Simulation summary

AlMn (Pm-3m); DFT (LDA) (remark: another spin order may be lower); magnetic moment 1.8 μB per formula unit
ScNi6Zn (P-6m2); DFT-r2SCAN (remark: another spin order may be lower); magnetic moment 1.87 μB per formula unit
Ca2BN (Pnma); DFT-r2SCAN; magnetic moment 0.00 μB per formula unit
indium trifluoride (InF3) (Cmcm); DFT-r2SCAN; magnetic moment 0.00 μB per formula unit
SrAl2S4 (P21/c); DFT-r2SCAN; magnetic moment 0.00 μB per formula unit
rock salt yttrium(II) oxide; DFT-PBE; magnetic moment 0.00 μB per formula unit
MnAl3 (I4/mmm); DFT-r2SCAN; magnetic moment 0.00 μB per formula unit
Y4Mn3Al5 (P-6m2); DFT-r2SCAN; magnetic moment 0.00 μB per formula unit
C8H24N6NiO4 (P-1); LDA+U; magnetic moment 2.00 μB per formula unit
Ba4Ta6O19 (I23); DFT-r2SCAN; magnetic moment 0.00 μB per formula unit
NiFe2C2 (Pnnm); DFT-PBE (remark: another spin order may be lower); magnetic moment 3.2 μB per formula unit
Y4GeS3 (R-3m); DFT-r2SCAN; magnetic moment 0.00 μB per formula unit